Computed values

[DFT (r2SCAN)] α-Sr2V2O7 (P-1), (001) surface, ending in O over SrO3 and, on the other side, ending in O over O and SrO2: surface energy averaged over both terminations = 0.47 J/m2, filled surface-state position with respect to the VB maximum = 0.24 eV, offset of the empty surface band minimum below the bulk CBM = 0.17 eV, mean surface stress (f_xx + f_yy)/2 (tension positive) = 0.5 N/m
[DFT (r2SCAN)] Sc5SeS4 (Immm), (011) surface, ending in Sc over S, Sc, S, Sc, S, Sc and S and, on the other side, ending in Se over Sc: surface energy averaged over both terminations = 0.81 J/m2, mean surface stress (f_xx + f_yy)/2 (tension positive) = 1.3 N/m
[DFT (r2SCAN)] Mn3Co (Immm), (011) surface, ending in Mn over Co and, on the other side, ending in Mn over Mn and Co: surface energy averaged over both terminations = 2.00 J/m2, mean surface stress (f_xx + f_yy)/2 (tension positive) = 1.9 N/m
[DFT (r2SCAN)] La14MgIn (P4/mmm), (100) surface, ending in 4 La over La3In and, on the other side, ending in La3Mg over 4 La: surface energy averaged over both terminations = 0.83 J/m2, mean surface stress (f_xx + f_yy)/2 (tension positive) = 0.7 N/m
[DFT (r2SCAN)] NbS (P-6m2, #187), (10-10) surface, top layer Nb, then S and, on the other side, top layer S, then Nb: surface energy averaged over both terminations = 1.23 J/m2, mean surface stress (f_xx + f_yy)/2 (tension positive) = 1.3 N/m
[DFT (r2SCAN)] ordered Ba1.5Ca0.5Zn (P4mm, #99), (101) surface, top layer Zn, then Zn and Ba and, on the other side, top layer BaCa, then Ba: surface energy averaged over both terminations = 0.54 J/m2, mean surface stress (f_xx + f_yy)/2 (tension positive) = 0.0 N/m
[DFT (r2SCAN)] Sc2Ni (Fd-3m), (110) surface, ending in half a plane of Ni over 2 Sc and, on the other side, ending in half a plane of Ni over Sc3Ni2: surface energy averaged over both terminations = 1.63 J/m2, mean surface stress (f_xx + f_yy)/2 (tension positive) = 0.5 N/m
[DFT (r2SCAN)] Ti5NbC5 (C2/m, #12), (20-1) surface, top layer Ti3C2, then Ti and, on the other side, top layer Ti, then NbC3: surface energy averaged over both terminations = 2.01 J/m2, mean surface stress (f_xx + f_yy)/2 (tension positive) = 3.5 N/m
[DFT (r2SCAN)] SrNi2Ge (P63/mmc), (0001) surface, ending in Sr over Ni and, on the other side, ending in Ni over Ge: surface energy averaged over both terminations = 1.07 J/m2, mean surface stress (f_xx + f_yy)/2 (tension positive) = 0.2 N/m
[DFT (r2SCAN)] Sc6Sn2O (Fm-3m), (100) surface, ending in Sc2Sn2 over Sc4O and, on the other side, ending in Sc4O over Sc2Sn2: surface energy averaged over both terminations = 1.12 J/m2, mean surface stress (f_xx + f_yy)/2 (tension positive) = 2.1 N/m
[DFT (r2SCAN)] ErPtIn (P-62m, #189), (0001) surface, top layer Er3Pt, then Pt2In3 and, on the other side, top layer Pt2In3, then Er3Pt: surface energy averaged over both terminations = 1.41 J/m2, mean surface stress (f_xx + f_yy)/2 (tension positive) = 1.1 N/m
[DFT (r2SCAN)] TiMnFeGe (F-43m, #216), (100) surface, top layer TiGe, then MnFe and, on the other side, top layer MnFe, then TiGe: surface energy averaged over both terminations = 1.65 J/m2, mean surface stress (f_xx + f_yy)/2 (tension positive) = 2.8 N/m
[DFT (r2SCAN)] Fe3AlSi2 (P4/mmm, #123), (001) surface, top layer a half layer of Si, then Fe: surface energy averaged over both terminations = 3.15 J/m2, mean surface stress (f_xx + f_yy)/2 (tension positive) = 0.1 N/m
[DFT (r2SCAN)] Sc4CN (P2/m, #10), (20-1) surface, top layer Sc, then Sc, N and Sc and, on the other side, top layer Sc, then Sc, C and Sc: surface energy averaged over both terminations = 1.80 J/m2, mean surface stress (f_xx + f_yy)/2 (tension positive) = 0.8 N/m
[r2SCAN+rVV10] ordered Hg0.5Cd0.5Te (Pmn21, #31), (010) surface, top layer HgTe, then HgTe and, on the other side, top layer CdTe, then CdTe: surface energy averaged over both terminations = 0.27 J/m2, mean surface stress (f_xx + f_yy)/2 (tension positive) = 0.3 N/m
[DFT (r2SCAN)] ordered PbZr0.5Ti0.5O3 (P4mm, #99), (110) surface, top layer Pb2O2, then ZrTiO4 and, on the other side, top layer ZrTiO4, then Pb2O2: surface energy averaged over both terminations = 0.90 J/m2, mean surface stress (f_xx + f_yy)/2 (tension positive) = 1.7 N/m
[DFT (r2SCAN)] BaGe7P12 (R-3, #148), (02-21) surface, top layer P, then Ge and, on the other side, top layer P, then P: surface energy averaged over both terminations = 0.72 J/m2, mean surface stress (f_xx + f_yy)/2 (tension positive) = 0.4 N/m
[DFT (r2SCAN)] TbCo2In (Pmma), (101) surface, ending in Tb over Co and, on the other side, ending in Co over In: surface energy averaged over both terminations = 1.49 J/m2, mean surface stress (f_xx + f_yy)/2 (tension positive) = 1.8 N/m
[r2SCAN+rVV10] La3MgBi5 (P63/mcm), (10-11) surface, ending in half a plane of LaBi over Bi: surface energy averaged over both terminations = 0.81 J/m2, mean surface stress (f_xx + f_yy)/2 (tension positive) = 0.7 N/m
[DFT (r2SCAN)] Ga4Al5 (Cmmm, #65), (110) surface, top layer Ga, then Al and, on the other side, top layer GaAl2, then GaAl2: surface energy averaged over both terminations = 0.62 J/m2, mean surface stress (f_xx + f_yy)/2 (tension positive) = 1.2 N/m
[DFT (r2SCAN)] La6Ti3S14 (P3, #143), (01-11) surface, top layer a half layer of LaS, then LaS and S and, on the other side, top layer a half layer of LaS, then La: surface energy averaged over both terminations = 0.62 J/m2, filled surface-state position with respect to the VB maximum = 0.24 eV, mean surface stress (f_xx + f_yy)/2 (tension positive) = 0.2 N/m
[DFT (r2SCAN)] Gd11Y5O24 (C2, #5), (001) surface, top layer GdO2, then O, 2 Y, O, GdO2, GdO3 and GdY and, on the other side, top layer GdO3, then 2 Gd: surface energy averaged over both terminations = 1.25 J/m2, filled surface-state position with respect to the VB maximum = 0.33 eV, offset of the empty surface band minimum below the bulk CBM = 0.59 eV, mean surface stress (f_xx + f_yy)/2 (tension positive) = 0.3 N/m
[DFT (r2SCAN)] Gd2Zn6Ge3 (P-62m, #189), (11-21) surface, top layer 4 Zn, then Zn and, on the other side, top layer Zn, then Ge: surface energy averaged over both terminations = 1.00 J/m2, mean surface stress (f_xx + f_yy)/2 (tension positive) = 1.1 N/m
[DFT (r2SCAN)] TbCu4Au (F-43m, #216), (111) surface, top layer Au, then Cu and, on the other side, top layer 3 Cu, then Tb: surface energy averaged over both terminations = 1.52 J/m2, mean surface stress (f_xx + f_yy)/2 (tension positive) = 0.8 N/m
[DFT (r2SCAN)] Zr3AlC2 MAX phase, (10-10) surface, top layer ZrAl, then ZrC and, on the other side, top layer ZrC, then ZrC: surface energy averaged over both terminations = 2.65 J/m2, mean surface stress (f_xx + f_yy)/2 (tension positive) = 0.5 N/m
[DFT (r2SCAN)] CeAu4Cd2 (I4/mmm, #139), (110) surface, top layer a half layer of Au, then 2 Cd and, on the other side, top layer a half layer of Au, then CeAu2: surface energy averaged over both terminations = 1.00 J/m2, mean surface stress (f_xx + f_yy)/2 (tension positive) = 1.3 N/m
[r2SCAN+rVV10] ordered MoTe0.5SeS0.5 (P3m1, #156), (0001) surface, top layer Se, then Mo, Se, Se, Mo, Se and Te and, on the other side, top layer S, then Mo, S and Te: surface energy averaged over both terminations = 0.19 J/m2, cleavage energy = 23.9 meV/Å², mean surface stress (f_xx + f_yy)/2 (tension positive) = 0.1 N/m
[DFT (r2SCAN)] Ca2FeNi3Ge4 (P-4m2), (101) surface, ending in half a plane of Ca over NiGe and, on the other side, ending in half a plane of Ca over FeGe: surface energy averaged over both terminations = 1.25 J/m2, mean surface stress (f_xx + f_yy)/2 (tension positive) = 0.7 N/m
[DFT (r2SCAN)] Ti3Mn2In (P4/mmm, #123), (101) surface, top layer Ti, then TiIn and, on the other side, top layer Mn, then Mn: surface energy averaged over both terminations = 2.38 J/m2, mean surface stress (f_xx + f_yy)/2 (tension positive) = 2.2 N/m
[DFT (r2SCAN)] Sr2Pt3In4 (P-62m, #189), (21-30) surface, top layer Sr, then SrIn and, on the other side, top layer Sr2Pt, then Pt: surface energy averaged over both terminations = 0.92 J/m2, mean surface stress (f_xx + f_yy)/2 (tension positive) = 0.8 N/m
[DFT (r2SCAN)] Er3CoSi3 (C2/m, #12), (001) surface, top layer Er, then Co and, on the other side, top layer Si, then Er: surface energy averaged over both terminations = 1.37 J/m2, mean surface stress (f_xx + f_yy)/2 (tension positive) = 1.9 N/m
[DFT (r2SCAN)] SrYPd4In2 (P-6m2), (10-10) surface, ending in half a plane of In over SrPd2 and, on the other side, ending in half a plane of In over YPd2: surface energy averaged over both terminations = 1.16 J/m2, mean surface stress (f_xx + f_yy)/2 (tension positive) = 0.9 N/m